DFT results

We ran r2SCAN+rVV10 on C17H14Cu2I2NP (space group P-1, no. 2) and found that its mean electron effective mass is 5.70 electron masses. When CuC3NH4I (space group P-1, no. 2) is calculated with r2SCAN+rVV10, the electrons per atom (filled shells, N 2p) is 3.2, the band centre from the valence band top (filled shells, N 2p) is -5.97 eV, the electrons per atom (filled shells, H 1s) is 0.6, the band centre from the valence band top (filled shells, H 1s) is -6.34 eV, the electrons per atom (filled shells, Cu 3d) is 9.8 and the band centre from the valence band top (filled shells, Cu 3d) is -1.30 eV. When AlAs (zincblende, F-43m) at ambient pressure is measured, the bulk modulus is 77 GPa. We ran PET-OMAD-S (machine-learned potential) on aluminum arsenide (at p = 6 GPa) and found that its bulk modulus is 94 GPa. We ran r2SCAN meta-GGA on RuMg5 (space group C2/m, no. 12) (remark: metallic, and in good metals electrons carry most of the heat) and found that its bulk over shear modulus is 1.49, its longitudinal sound speed is 5.60 km/s, its transverse sound speed is 3.33 km/s, its mean sound speed is 3.69 km/s, its Debye temperature is 409 K and its minimum lattice thermal conductivity is 0.95 W/(m K). When the 3d core orbital of cadmium in ordered Hg0.75Cd0.25Te (space group P-43m, no. 215) (reference: cadmium, in space group 194) is calculated with r2SCAN meta-GGA, the binding energy from the Fermi level is 404.70 eV, the binding energy shift is -0.50 eV, the initial state part of the shift is -0.97 eV and the screening part of the shift is 0.46 eV. When Sb16Se21S3 (space group P-1) is calculated with r2SCAN+rVV10 and r2SCAN, the strongest infrared line is 84 cm-1, the strongest infrared line's intensity is 4457 km/mol, the total infrared intensity is 21540 km/mol and the highest polar longitudinal frequency is 314 cm-1. We ran DFT (PBEsol) on the (11-20) surface of Ni2TiLaGe2 (space group P-3m1, no. 164) (8.2 Å thick) and found that its surface energy is 1.8 J/m². When Sc6IrTe2 (space group P-62m) is calculated with r2SCAN meta-GGA, the nearest neighbours (Sc–Ir) is 2.67 Å and the nearest neighbours (Sc–Te) is 3.01 Å. We ran r2SCAN meta-GGA on Ti2Ni2Sb (space group P4/mbm) and found that its mean Bader basin volume (Ti) is 10.4 Å³, its mean Bader basin volume (Ni) is 15.5 Å³ and its mean Bader basin volume (Sb) is 22.7 Å³. We ran r2SCAN+U+rVV10 on the (0001) surface of CuMnCl3 (space group R-3) and found that its surface ionization energy is 5.8 eV. We ran r2SCAN meta-GGA on the (010) surface of SnAg3 (space group Imm2, no. 44) (outermost layer Ag, subsurface Ag) and found that its work function is 4.5 eV. When Mn2FeSe4 (space group C2/m) is calculated with r2SCAN meta-GGA, the site moments (Mn) is 3.95 μB and the site moments (Fe) is -3.51 μB.